Calculated properties

Ti$_4$CN$_3$ (space group Cmmm, orthorhombic) | PET-OMAD-S (machine-learned potential) | lowest optical phonon frequency at Γ (imaginary shown as negative): 223.5 1/cm | mean coefficient of linear thermal expansion at room temperature: 6.076 ppm/K | Gruneisen gamma at room temperature: 1.651 | constant-pressure heat capacity (Cp) at room temperature: 142.32 J/(mol K) | S at 298.15 K: 108.48 J/(mol K)
bronze-phase TiO$_2$ | DFT-r2SCAN | lowest optical phonon frequency at Γ (imaginary shown as negative): 129.9 1/cm | mean coefficient of linear thermal expansion at room temperature: 3.331 ppm/K | Gruneisen gamma at room temperature: 0.784 | constant-pressure heat capacity (Cp) at room temperature: 55.08 J/(mol K) | S at 298.15 K: 49.08 J/(mol K); vs experimental value: TiO2 (phase not stated): heat capacity = 55.48 J/(mol K) (298 K), standard entropy = 49.92 J/(mol K) (298.15 K); TiO2 (rutile, P42/mnm): linear thermal expansion coefficient = 9 10⁻⁶/K, Grüneisen parameter = 1.65 (293 K)